Simulation summary

With DFT (r2SCAN), we obtain for monoclinic CsKAuP in P2₁/m, monoclinic a conventional cell volume of 254.2 Å³ and a number of formula units Z of 2.

With hybrid DFT (HSE06), we obtain for Ti2ZrNi in P4/mmm a conventional cell volume of 66.05 Å³, a number of formula units Z of 1 and a volume per atom of 16.51 Å³.

With hybrid DFT (HSE06), we obtain for NbIr2Pt in P4/mmm a conventional cell volume (4 atoms) of 59.41 Å³ and a volume per atom of 14.85 Å³.

Calculations on tetragonal VTi₂W₃ in P4/mmm, tetragonal with rev-vdW-DF2 yield a conventional cell volume of 92.16 Å³ and a number of formula units Z of 1.

With MACE-MPA-0 (machine-learned potential), we obtain for orthorhombic Mn₄Fe₃Ni in Fmm2, orthorhombic a conventional cell volume (Z = 4) of 341.3 Å³.

Calculations on Zn3PAs in Cmme with MACE-MPA-0 (machine-learned potential) yield a conventional cell volume of 395.9 Å³ and a number of atoms in the cell of 20.

With r²SCAN+rVV10, we obtain for tetragonal ThTe₂ in I4₁/amd, tetragonal a conventional cell volume (Z = 4) of 512.3 Å³.

Calculations on Sc2Ta4O2Se11 in P-1 with r²SCAN+rVV10 yield a conventional cell volume (19 atoms) of 441.2 Å³.

With DFT (r2SCAN), we obtain for cubic AuInSb in F-43m, cubic a conventional cell volume (Z = 4) of 303.3 Å³.

With DFT-PBEsol, we obtain for tetragonal Ba₂FeSnO₆ in P4/mmm, tetragonal a conventional cell volume (Z = 1) of 131.0 Å³ and a volume per atom of 13.10 Å³.

Calculations on trigonal Hg₂SeTe in P3m1, trigonal with DFT-PBEsol yield a conventional cell volume of 127.3 Å³, a number of formula units Z of 1 and a volume per atom of 31.83 Å³.

With PET-OMAD-S (machine-learned potential), we obtain for Hg4Te3Se in P-43m a conventional cell volume of 265.4 Å³ and a number of formula units Z of 1.